Crystal  Symmetry  Functional  Remark  Result
Na2Re3S6  C2/c  r2SCAN  -  C44 37.4 GPa; C55 15.3 GPa; C66 21.9 GPa; C15 -2.8 GPa; C25 0.1 GPa; C35 -0.9 GPa
La4ZrN5  I4  r2SCAN  -  C11 240 GPa; C12 90.6 GPa; C13 81.8 GPa; C33 171 GPa; C44 69.3 GPa; C66 82.4 GPa
Gd2Mo4O15  #2  r2SCAN  -  C45 -0.9 GPa; C46 -3.5 GPa; C56 -0.1 GPa
C12H18BBrN3P  #2  r2SCAN+rVV10  -  C44 7.5 GPa; C55 3.7 GPa; C66 3.5 GPa; C14 -0.1 GPa; C15 -1.3 GPa; C16 0.5 GPa
VP2O7  P-1  r2SCAN+U  -  C44 37.9 GPa; C55 45.7 GPa; C66 62.2 GPa; C14 18.9 GPa; C15 5.7 GPa; C16 12.5 GPa
KLaP4O12  #4  r2SCAN  -  C46 -2.5 GPa
WTe3  #14  r2SCAN+rVV10  -  C11 43.5 GPa; C12 23.9 GPa; C13 26.8 GPa; C22 118 GPa; C23 37.5 GPa; C33 94.1 GPa
NbSbF10  P-1  r2SCAN+rVV10  -  C24 -0.6 GPa; C25 -3.4 GPa; C26 0.1 GPa; C34 1.3 GPa; C35 2.1 GPa; C36 1.1 GPa
Ca3HfZr2N6  #12  r2SCAN  -  C44 138 GPa; C55 149 GPa; C66 129 GPa; C15 3.6 GPa; C25 7.7 GPa; C35 11.4 GPa
Ca6LaZn2  #12  r2SCAN  -  C44 13.1 GPa; C55 6.4 GPa; C66 16.9 GPa; C15 -1.4 GPa; C25 -1.6 GPa; C35 1.0 GPa
CeRhAl  Pnma  r2SCAN  -  C44 30.9 GPa; C55 31.3 GPa; C66 46.4 GPa
Ba2Mn(AsO4)2  #14  r2SCAN+U  -  C46 6.5 GPa
Co3Ge4  #12  r2SCAN  -  C11 253 GPa; C12 75.6 GPa; C13 60.7 GPa; C22 206 GPa; C23 120 GPa; C33 216 GPa
LaYCo2  Pmc21  r2SCAN  -  C11 92.3 GPa; C12 35.3 GPa; C13 42.1 GPa; C22 40.7 GPa; C23 42.9 GPa; C33 99.9 GPa
Sc5Co2In4  Pbam  r2SCAN  -  C44 57.0 GPa; C55 66.4 GPa; C66 50.1 GPa
CaNi6As4  #187  r2SCAN  -  C11 220 GPa; C12 117 GPa; C13 104 GPa; C33 229 GPa; C44 55.0 GPa
Sc2Zr3In3  #47  r2SCAN  -  C11 120 GPa; C12 55.7 GPa; C13 82.9 GPa; C22 130 GPa; C23 69.6 GPa; C33 91.5 GPa
La4SiAs2Se  P2/m  r2SCAN+rVV10  -  C46 18.1 GPa
MoNiIr  P21/m  r2SCAN  -  C11 466 GPa; C12 164 GPa; C13 239 GPa; C22 504 GPa; C23 214 GPa; C33 469 GPa
Hf2PtAu  #11  r2SCAN  -  C44 96.9 GPa; C55 35.7 GPa; C66 97.8 GPa; C15 44.6 GPa; C25 -0.8 GPa; C35 -21.4 GPa
Ti2TaV2B6  Cmmm  r2SCAN  -  C11 625 GPa; C12 78.5 GPa; C13 138 GPa; C22 580 GPa; C23 135 GPa; C33 494 GPa
Ti8CN2  #12  r2SCAN  -  C11 266 GPa; C12 102 GPa; C13 116 GPa; C22 291 GPa; C23 81.9 GPa; C33 300 GPa
Pd7Al3  #12  r2SCAN  -  C46 -5.5 GPa
RuGe2  #12  r2SCAN  -  C11 341 GPa; C12 88.6 GPa; C13 95.2 GPa; C22 249 GPa; C23 93.7 GPa; C33 293 GPa
C13H13N3O4  #7  r2SCAN+rVV10  -  C11 41.5 GPa; C12 15.5 GPa; C13 10.0 GPa; C22 16.0 GPa; C23 9.3 GPa; C33 33.1 GPa
TaO  #221  r2SCAN  -  C11 611 GPa; C12 120 GPa; C44 146 GPa
AuSn4  #88  r2SCAN  elastically unstable  C16 -6.8 GPa
TiPdIn  #63  r2SCAN  -  C44 70.9 GPa; C55 35.9 GPa; C66 69.8 GPa
PbSe  #8  r2SCAN+rVV10  -  C44 14.8 GPa; C55 18.6 GPa; C66 3.5 GPa; C15 5.6 GPa; C25 0.8 GPa; C35 -0.6 GPa
SrSO4  Cmcm  r2SCAN  -  C44 23.8 GPa; C55 6.1 GPa; C66 17.5 GPa
Ca2Nb3O8  #12  r2SCAN  -  C46 8.1 GPa
Co2PdSe6  #12  r2SCAN+rVV10  elastically unstable  C46 9.1 GPa